With r²SCAN with HSE06's shift, we obtain for non-crystalline (ZrO2)0.51(HfO2)0.35(ZnO)0.14 (remark: a learned potential made the glass) a calculated Tauc bandgap Eg of 5.274 eV and a n(633 nm) of 2.114.
Calculations on amorphous Al77Si18Zr5 oxynitride with 46% N with r²SCAN with HSE06's shift (remark: a learned potential made the glass) yield a calculated Tauc bandgap Eg of 4.18 eV and a n(633 nm) of 1.913.
With r²SCAN with HSE06's shift, we obtain for non-crystalline (Ta2O5)0.887(TiO2)0.113 (remark: a learned potential made the glass) a calculated Tauc bandgap Eg of 4.58 eV and a n(633 nm) of 2.121.
With r²SCAN with HSE06's shift, we obtain for non-crystalline Si0.62Ca0.38O1.138N0.321 (remark: a learned potential made the glass) a calculated Tauc bandgap Eg of 5.482 eV and a n(633 nm) of 1.692.
Calculations on non-crystalline Al0.8Hf0.2O0.64N0.64 with r²SCAN with HSE06's shift (remark: a learned potential made the glass) yield a calculated Tauc bandgap Eg of 3.999 eV and a n(633 nm) of 2.017.
With r²SCAN with HSE06's shift, we obtain for non-crystalline (Ta2O5)0.434(HfO2)0.357(Al2O3)0.116(TiO2)0.093 (remark: a learned potential made the glass) a calculated Tauc bandgap Eg of 4.680 eV and a n(633 nm) of 2.037.
Calculations on non-crystalline (Ta2O5)0.537(Nb2O5)0.315(TiO2)0.148 with r²SCAN with HSE06's shift (remark: a learned potential made the glass) yield a calculated Tauc bandgap Eg of 4.265 eV and a n(633 nm) of 2.133.
Calculations on amorphous Al61Hf18Si14Zr7 oxide with r²SCAN with HSE06's shift (remark: a learned potential made the glass) yield a calculated Tauc bandgap Eg of 5.779 eV and a n(633 nm) of 1.792.
Calculations on non-crystalline (SiO2)0.742(B2O3)0.258 with r²SCAN with HSE06's shift (remark: a learned potential made the glass) yield a calculated Tauc bandgap Eg of 8.287 eV and a n(633 nm) of 1.471.
Calculations on non-crystalline Ge40Sb14Te46 with r²SCAN with HSE06's shift (remark: a learned potential made the glass; this method failed a lab check: Tauc gap, between like materials) yield a calculated Tauc bandgap Eg of 0.460 eV.
Calculations on amorphous Ge36Sb32Te32 with r²SCAN with HSE06's shift (remark: a learned potential made the glass; this method failed a lab check: Tauc gap, between like materials) yield a calculated Tauc bandgap Eg of 0.239 eV.
With r²SCAN with HSE06's shift, we obtain for non-crystalline (SnO2)0.46(ZnO)0.28(WO3)0.17(SiO2)0.09 (remark: a learned potential made the glass) a calculated Tauc bandgap Eg of 3.484 eV and a n(633 nm) of 1.969.
Calculations on non-crystalline Ga21Si49Te30 with r²SCAN with HSE06's shift (remark: a learned potential made the glass; this method failed a lab check: Tauc gap, between like materials) yield a calculated Tauc bandgap Eg of 0.931 eV.
Calculations on non-crystalline Ge18Se82 with r²SCAN with HSE06's shift (remark: a learned potential made the glass; this method failed a lab check: Tauc gap, between like materials) yield a calculated Tauc bandgap Eg of 1.705 eV.
Calculations on non-crystalline Ge34Te40Se26 with r²SCAN with HSE06's shift (remark: a learned potential made the glass; this method failed a lab check: Tauc gap, between like materials) yield a calculated Tauc bandgap Eg of 0.761 eV.
With r²SCAN with HSE06's shift, we obtain for non-crystalline (In2O3)0.439(HfO2)0.403(WO3)0.158 (remark: a learned potential made the glass) a calculated Tauc bandgap Eg of 3.528 eV and a n(633 nm) of 2.091.
Calculations on amorphous Si83Ca17 oxynitride with 47% N with r²SCAN with HSE06's shift (remark: a learned potential made the glass) yield a calculated Tauc bandgap Eg of 5.043 eV and a n(633 nm) of 1.769.
Calculations on non-crystalline (ZnO)0.52(GeO2)0.28(WO3)0.2 with r²SCAN with HSE06's shift (remark: a learned potential made the glass) yield a calculated Tauc bandgap Eg of 4.11 eV and a n(633 nm) of 1.907.
With r²SCAN with HSE06's shift, we obtain for non-crystalline (SiO2)0.91(MgO)0.09 (remark: a learned potential made the glass) a calculated Tauc bandgap Eg of 7.398 eV and a n(633 nm) of 1.492.
Calculations on non-crystalline Si0.93Zr0.07O0.898N0.735 with r²SCAN with HSE06's shift (remark: a learned potential made the glass) yield a calculated Tauc bandgap Eg of 3.94 eV and a n(633 nm) of 1.817.
Calculations on non-crystalline (Al2O3)0.754(ZrO2)0.246 with r²SCAN with HSE06's shift (remark: a learned potential made the glass) yield a calculated Tauc bandgap Eg of 5.555 eV and a n(633 nm) of 1.785.
With r²SCAN with HSE06's shift, we obtain for non-crystalline (B2O3)0.325(GeO2)0.517(SiO2)0.159 (remark: a learned potential made the glass) a calculated Tauc bandgap Eg of 5.934 eV and a n(633 nm) of 1.539.
With r²SCAN with HSE06's shift, we obtain for non-crystalline (SiO2)0.57(MgO)0.43 (remark: a learned potential made the glass) a calculated Tauc bandgap Eg of 5.896 eV and a n(633 nm) of 1.569.